BiCdO2Cl in P21/m was studied in r2SCAN+rVV10, where its energy separation between the two highest valence bands equals 0.21 eV.
C12H21NO in P-1 was studied in r2SCAN+rVV10, where its energy separation between the two highest valence bands equals 0.00 eV.
NH4(HF)3F in R3c was studied in r2SCAN+rVV10, where its energy separation between the two highest valence bands equals 0.00 eV.
AgBiOS in P4/nmm was studied in r2SCAN meta-GGA, where its energy separation between the two highest valence bands equals 0.58 eV.
RaThBi2 in R-3m was studied in r2SCAN+rVV10, where its energy separation between the two highest valence bands equals 0.00 eV.
SrPtS3 in Pnma was studied in r2SCAN meta-GGA, where its energy separation between the two highest valence bands equals 0.00 eV.
Within r2SCAN+rVV10, Na3LaAc2S6 in C2/m is found to have an energy separation between the two highest valence bands of 0.00 eV.
Ac(CN2)Br in P21/m was studied in r2SCAN meta-GGA, where its energy separation between the two highest valence bands equals 0.00 eV.
Within r2SCAN+rVV10, Cs3PrSm2Se6 in C2/m is found to have an energy separation between the two highest valence bands of 0.00 eV.
Within r2SCAN meta-GGA, Sr2TiSnO6 in Fm-3m is found to have an energy separation between the two highest valence bands of 0.00 eV.
Within r2SCAN+rVV10, Ba2ZnBiSb in Cmc21 is found to have an energy separation between the two highest valence bands of 0.08 eV.
Within r2SCAN meta-GGA, K2Zn2O3 in P21/c is found to have an energy separation between the two highest valence bands of 0.06 eV.